First-principles data

crystal	space group	case	method	result
IrPtAg	P4/nmm	-	r2SCAN meta-GGA	NN Ir–Ir separation 2.66 Å; Ir–Pt nearest-neighbor distance 2.76 Å; NN Ag–Ag separation 2.77 Å
Fe2CoPdNi2	C2/m	-	EAM (force field)	bulk modulus K 152 GPa
Cd6Si2NF	Fm-3m	on the lattice of Ca6Si2NF	HLE17	calculated Eg 0.00 eV
NaLiFe2Cl8	I-4m2	-	r2SCAN+U+rVV10	mh (∥ ab) 6.4 m0; m*h,∥c 4.2 m0
Y3Rh	Cmcm	-	r2SCAN meta-GGA	electronic DOS at the Fermi energy 1.00 per eV per atom
Hf5C4N	I4/m	(001) surface, 9.2 Å film	HSE03	DOS within ~0.2 eV of EF 0.129 states/eV per atom
KSn	I41/acd	-	r2SCAN meta-GGA	E above hull 0.0 meV/atom; E_coh 2.43 eV per atom; D_calc 3.42 g/cm³; formation energy per atom including spin-orbit coupling -0.374 eV per atom
RhCuAl4	P3m1	-	PET-OMAD-S (machine-learned potential)	cell volume per atom 14.6 Å³ per atom